vanadium digermanide (VGe<sub>2</sub>) (No. 139) was studied in PBEsol+DMFT, where its γ<sub>el</sub> equals 3.627 mJ/(mol K²).

Within PBEsol+DMFT, vanadium(IV) sulfide (VS<sub>2</sub>) (No. 160) (at 0.5 GPa) is found to have a γ<sub>el</sub> of 11.139 mJ/(mol K²).

Within PBEsol+DMFT, MoHfSi<sub>2</sub>C<sub>4</sub> (No. 156) (+2% biaxial strain in the (0001) plane) is found to have a γ<sub>el</sub> of 7.600 mJ/(mol K²).

Ti<sub>2</sub>HfN (No. 65) was studied in PBEsol+DMFT, where its γ<sub>el</sub> equals 3.856 mJ/(mol K²).

NiAg3 (P63/mmc) was studied in PBEsol+DMFT, where its γ<sub>el</sub> equals 10.224 mJ/(mol K²).

Within PBEsol+DMFT, CoTe (I-4m2) is found to have a γ<sub>el</sub> of 12.310 mJ/(mol K²).

Within PBEsol+DMFT, a (0001) thin film of Rh<sub>2</sub>Sc<sub>3</sub> (about 11 Å thick, with Zr for the outermost Sc) is found to have a γ<sub>el</sub> of 10.735 mJ/(mol K²).

VO2 (Fmm2) was studied in PBEsol+DMFT, where its γ<sub>el</sub> equals 22.074 mJ/(mol K²).

Within PBEsol+DMFT, CoVSrP<sub>2</sub> (No. 119) is found to have a γ<sub>el</sub> of 19.190 mJ/(mol K²).

Within PBEsol+DMFT, rhombohedral CuLaO<sub>3</sub> (+2% uniaxial strain along [11-20]) is found to have a γ<sub>el</sub> of 3.600 mJ/(mol K²).

Within PBEsol+DMFT, Co<sub>4</sub>Ir<sub>3</sub> (No. 44) (remark: not the ground state) is found to have a γ<sub>el</sub> of 51.940 mJ/(mol K²).

Ti<sub>6</sub>SiAs (No. 200) was studied in PBEsol+DMFT, where its γ<sub>el</sub> equals 34.064 mJ/(mol K²).